DFT results

Compound; Symmetry; Case; Theory; Remark; Result; measured
HgZn3Te4; Pmn21; Zn on Hg's site, in the growth that favours it most; r2SCAN+rVV10 with HSE06 band edges; -; formation energy with Fermi level at valence band top (charge 0) 0.05 eV; -
PtS4Se2V2; C2/m, monoclinic; -; rVV10; -; bulk modulus 46 GPa; -
Br3InMg; Pnma, orthorhombic; neutral magnesium-site vacancy, simulation box of 40 atoms; PBEsol; -; "calculated widest gap near the Fermi level 0.919 eV; calculated gap between filled and empty levels 0.919 eV"; -
Ba3IrO6; C2/m, monoclinic; -; r2SCAN; elastically unstable; "elastic constant (C11) 160 GPa; elastic constant (C12) 56.4 GPa; elastic constant (C13) 81.4 GPa; elastic constant (C22) 145 GPa; elastic constant (C23) 89.8 GPa; elastic constant (C33) 131 GPa"; -
SrScPt2Zn2; P-3m1; -; r2SCAN; -; states at Fermi level with spin-orbit coupling 0.65 per eV per atom; -
Hf6Co16Ge7; Fm-3m; -; r2SCAN; -; bulk modulus 187 GPa; -
BCsSe3; P21/c, monoclinic; -; r2SCAN+rVV10; -; "bulk over shear modulus 2.06; longitudinal sound speed 2.57 km/s; transverse sound speed 1.40 km/s; mean sound speed 1.56 km/s; Debye temperature 152 K; minimum lattice thermal conductivity 0.32 W/(m K)"; -
Co4FeLa3O15Sr2; R3m, rhombohedral; -; HSE06; -; "sizes of the largest moments within atomic spheres (Fe) 3.71 μB; sizes of the largest moments within atomic spheres (Co) 1.91 μB; sizes of the largest moments within atomic spheres (O) 0.12 μB"; -
Br6CsIrRb2; Pmmn, orthorhombic; -; r2SCAN+rVV10; -; energy of formation -1.31 eV/atom; -
film of cubic ScSb (100) on cubic ZnS (110); -; -; r2SCAN+rVV10 with HSE06 band edges; this method failed a lab check: a barrier's change between two metals on one substrate; "electron barrier 1.27 eV; hole barrier 2.13 eV"; -
Al8Mn4Tm; I4/mmm, tetragonal; -; r2SCAN; With all its spins parallel, the crystal lies 28 meV per spin above this order in r2SCAN, which is far less than in the model. So its spins don't follow the model, and none of these values can be relied on; "mean field temperature without 4f moments 1080 K; Curie Weiss temperature without 4f moments -877 K; magnon bandwidth 343 meV; fastest magnon speed 120 km/s"; -
AlB2-type B2Zr; P6/mmm, hexagonal; -; PBEsol; -; "resistivity from phonons at 300 K (in the basal plane) 4.495 μΩ cm; resistivity from phonons at 300 K (along c) 5.616 μΩ cm; electron-phonon coupling constant λ 0.114; electrons' mean free path at 300 K 50.49 nm"; resistivity = 9 μΩ cm, resistivity = 9.2 μΩ cm (298 K)
BaNiRhZn; R3m, rhombohedral; -; r2SCAN; -; "field gradient's asymmetry (Rh) 0.00; field gradient Vzz (Zn) 9.97 ×10²¹ V/m²; field gradient's asymmetry (Zn) 0.00; quadrupole coupling size (Zn) 29.4 MHz; highest NQR line (Zn) 8.83 MHz"; -
FeTa2W; Fm-3m, cubic; -; r2SCAN; -; "states at Fermi level with spin-orbit coupling 0.61 per eV per atom; cohesive energy with spin-orbit coupling 6.82 eV/atom"; -
Cd2MgO4Zn; Imma, orthorhombic; -; r2SCAN; -; "bulk over shear modulus 2.48; longitudinal sound speed 5.96 km/s; transverse sound speed 3.05 km/s; mean sound speed 3.42 km/s; Debye temperature 454 K; minimum lattice thermal conductivity 1.3 W/(m K)"; -
Mn3Sn; P63/mmc, hexagonal; -; r2SCAN+rVV10; doubtful; orbital moment of the most magnetic element 0.007 μB; -
F2InV; R-3m, rhombohedral; -; r2SCAN+U+rVV10; -; volume 18.4 Å³/atom; -
gray tin (Sn); -; -; r2SCAN0; the same as without the splitting, since it has no polar mode; highest phonon at Γ with LO-TO splitting 204 cm⁻¹; zone-centre LO phonon = 197 cm⁻¹ (α, 300 K)
CoV; Pm-3m; -; PBEsol; -; calculated band gap 0.00 eV; -
Ge3N3Ta2V4; C2/c, monoclinic; -; r2SCAN; -; calculated band gap 0.00 eV; -
Cu2Mg4Y3; C2/m, monoclinic; -; r2SCAN; -; "width of hyperbolic range 0.00 eV; mean interband ε2 from 800 to 2500 nm 41"; -
CdInPSe; R3m, rhombohedral; -; r2SCAN; -; "refractive indices for light polarised (across c) 2.866; refractive indices for light polarised (along c) 2.842"; -
orthorhombic GeNi2; -; T = 600 K; r2SCAN; "metallic, and in good metals electrons carry most of the heat; by r2SCAN, their part is 33 W/(m K) at 300 K; the lattice part leaves out scattering by electrons, so may be too high"; "lattice thermal conductivity within one 100 nm grain (a) 1.1 W/(m K); lattice thermal conductivity within one 100 nm grain (b) 1.5 W/(m K); lattice thermal conductivity within one 100 nm grain (c) 1.4 W/(m K)"; -
Ag4CdGe2S7; Cc, monoclinic; conduction-band electrons; HSE06 with spin–orbit coupling; -; "highest power factor over relaxation time (300 K) 1.8 ×10¹⁰ W/(m K² s); highest power factor over relaxation time (600 K) 4.9 ×10¹⁰ W/(m K² s); highest power factor over relaxation time (900 K) 8.4 ×10¹⁰ W/(m K² s)"; -